[DFT-r2SCAN] Y6Co2In [Immm]: D(EF) = 0.67 per eV per atom